Calculated properties

Within DFT-HSE06, the rubidium cesium silver telluride RbCsAg2Te2 in P-3m1, No. 164 is found to have a calculated minimum direct energy gap of 1.337 eV.